| Crystal | Symmetry | Method | Remark | Result |
|---|---|---|---|---|
| strontium nickel oxide SrNi4O8 | R-3m, No. 166 | r2SCAN+U | - | vibrational entropy (50 K) 12 J/(mol K); vibrational entropy (100 K) 42 J/(mol K); vibrational entropy (200 K) 120 J/(mol K); vibrational entropy (298 K) 199 J/(mol K); vibrational entropy (600 K) 385 J/(mol K); vibrational entropy (1000 K) 541 J/(mol K) |
| Zr–Si metallic glass (68 at.% Zr and 32 at.% Si) | - | DFT-r2SCAN | a learned potential made the glass | states at Fermi level 0.76 per eV per atom; bare Sommerfeld coefficient 2.2 ×10⁻⁴ k_B/K per atom |